According to r2SCAN meta-GGA, Ni2Sb3 (space group R-3c) has a formation energy from the elements of -0.2 eV per atom.
At the r2SCAN meta-GGA level, K3WN3 (space group Cmcm) shows a volume of 20 Å^3/atom.
At the r2SCAN meta-GGA level, La5Cu2Au3Al15 (space group I4mm) shows a g(E_F) of 0.25 per eV per atom.
At the DFT (PBEsol) level, Cu3C (space group P6322) shows a lowest zone-center optical phonon frequency (negative if imaginary) of 81.06 1/cm.
At the r²SCAN with HSE06 band edges level, an interstitial hydrogen atom (H_i) in Ag2HgGeS4 (space group Pc) shows an ε(+/0) − E_v of 1.52 eV and an E_c − ε(+/0) of 0.01 eV.
At the DFT (PBEsol) level, ZrNbV2Ge2 (space group P4mm) shows a lowest zone-center optical phonon frequency (negative if imaginary) of 105.3 1/cm, a phonon resistivity ρ_ph perpendicular to c at T = 300 K of 20.55 uOhm cm, a phonon-limited electrical resistivity ρ_c at 300 K of 44.72 uOhm cm, a λ of 0.287 and an electron mean free path at 300 K of 6.850 nm.
At the r2SCAN meta-GGA level, HgMg2ZnSeTe3 (space group Amm2) shows a formation energy from the elements of -0.7 eV per atom.
According to r²SCAN+U, Fe4OF7 (space group P21) has an effective hole mass parallel to a of 10 mₑ.